Simulation summary

Al2AsSb in P3m1 | PBEsol | lowest zone-centre optic mode frequency (negative when imaginary) 51.97 cm⁻¹ | αV/3 (300 K) 3.558 ×10⁻⁶ K⁻¹ | in-plane (⊥ c) coefficient of linear thermal expansion at room temperature 3.922 ×10⁻⁶ K⁻¹ | c-axis coefficient of thermal expansion (CTE) at room temperature 2.830 ×10⁻⁶ K⁻¹ | Grüneisen parameter at room temperature 0.450 | isobaric heat capacity Cp at room temperature 90.16 J/(mol K)
CrAl in Imma | PBEsol+DMFT | electronic specific heat coefficient 4.776 mJ/(mol K²)
Ni2FePdO6 in R3, no. 146 | r2SCAN | E_hull 40 meV/atom | atomization energy per atom 4.56 eV/atom | N(EF) 0.57 per eV per atom | γ_bare 13.5 mJ/(mol K²) | density ρ 6.34 g/cm^3
Cs2NaTlF6 in Fm-3m | r2SCAN | phonon entropy at 50 K 50 J/(mol K) | phonon entropy at 100 K 135 J/(mol K) | phonon entropy at 200 K 264 J/(mol K) | phonon entropy at 298 K 353 J/(mol K) | phonon entropy at 600 K 520 J/(mol K) | phonon entropy at 1000 K 645 J/(mol K)
ZrTiCu4 in P4/mmm | r2SCAN | E_hull 63 meV/atom | atomization energy per atom 4.43 eV/atom | N(EF) 0.37 per eV per atom | γ_bare 5.22 mJ/(mol K²) | density ρ 7.66 g/cm^3
perovskite CaHfS3 | r2SCAN | phonon entropy at 50 K 15.0 J/(mol K) | phonon entropy at 100 K 49.5 J/(mol K) | phonon entropy at 200 K 111.0 J/(mol K) | phonon entropy at 298 K 155.0 J/(mol K) | phonon entropy at 600 K 238.5 J/(mol K) | phonon entropy at 1000 K 301.0 J/(mol K)
Y2NiRhGa4 in Amm2, no. 38 | r2SCAN | E_hull 18 meV/atom | atomization energy per atom 4.48 eV/atom | N(EF) 0.51 per eV per atom | γ_bare 9.68 mJ/(mol K²) | density ρ 7.26 g/cm^3
ordered TiGe0.5Si0.5 in P21/m, no. 11 | r2SCAN | heat capacity at 50 K and constant volume 5.4 J/(mol K) | heat capacity at 100 K and constant volume 20.4 J/(mol K) | heat capacity at 200 K and constant volume 37.6 J/(mol K) | heat capacity at 298 K and constant volume 43.6 J/(mol K) | heat capacity at 600 K and constant volume 48.2 J/(mol K) | heat capacity at 1000 K and constant volume 49.2 J/(mol K)
CaScCF in Pmmn, no. 59 | PET-MAD, harmonic, on a structure that the potential relaxed and DFT didn't | edge ratio ν_high/ν_low of the lowest-lying vibrational band gap predicted by an ML potential (1 for a gapless spectrum) 1.08 | EZP (ML potential) 53.0 meV/atom | MLIP vibrational entropy S_vib at 298 K 86.4 J/(mol K)
HfZr4Ag in P4/mmm | r2SCAN | E_hull 61 meV/atom | atomization energy per atom 5.34 eV/atom | N(EF) 1.12 per eV per atom | γ_bare 15.84 mJ/(mol K²) | density ρ 8.18 g/cm^3 | spin-orbit-corrected formation energy per atom -0.005 eV/atom
CoNi7Si8 in P-1, no. 2 | r2SCAN, harmonic | r²SCAN-calculated S_vib at 298 K 357 J/(mol K) | largest vibrational wavenumber at the Brillouin-zone centre (r2SCAN, LO shift omitted) 423 cm⁻¹ | max. imag. phonon freq. (r2SCAN, listed as negative, 0 if none) 0 cm⁻¹ | lowest zone-center optical phonon frequency from r2SCAN (imaginary modes shown as negative) 125 cm⁻¹ | phonon DOS centroid (r2SCAN) 267 cm⁻¹ | zero-point energy (ZPE) calculated with r2SCAN 49.7 meV/atom
CaCd2Sb2 in C2/m, no. 12 | PET-OMAD-S (machine-learned potential) | αV/3 (300 K) 18.96 ×10⁻⁶ K⁻¹ | Grüneisen parameter at room temperature 1.685 | isobaric heat capacity Cp at room temperature 125.20 J/(mol K) | absolute entropy at 298.15 K 229.45 J/(mol K)